When Ru2Ni2SnGeSi2 (Pm) is calculated with GGA-PBE, the cell volume V is 117.7 Å³, the number of formula units Z is 1 and the volume per atom is 14.72 Å³.
We ran rev-vdW-DF2 on Pt4S3Se2Te3 (P3m1, no. 156) and found that its cell volume V (12 atoms) is 263.7 Å³.
When perovskite barium zirconium sulfide (Pnma, no. 62) is calculated with PET-OMat-S (machine-learned potential), the cell volume V (Z = 4) is 508.1 Å³.
When La5As4Bi (I4/mmm, no. 139) is calculated with SCAN+rVV10, the cell volume V is 614.3 Å³, the number of atoms in the cell is 20 and the volume per atom is 30.71 Å³.
When hexagonal tetraphosphorus decaoxide (R3c, no. 161) is calculated with vdW-DF-cx, the cell volume V (hexagonal axes) is 1245 Å³ and the number of formula units Z is 6.
When CsZnInBr4Cl2 (C2) is calculated with LDA, the cell volume V is 585.2 Å³ and the number of formula units Z is 2.
When Mg6LaZr (P4/mmm, no. 123) is calculated with r2SCAN-L, the cell volume V is 188.8 Å³, the number of formula units Z is 1 and the volume per atom is 23.60 Å³.
We ran r²SCAN on Ru2Rh5Sn (P4/mmm, no. 123) and found that its cell volume V is 114.9 Å³, its number of formula units Z is 1 and its volume per atom is 14.36 Å³.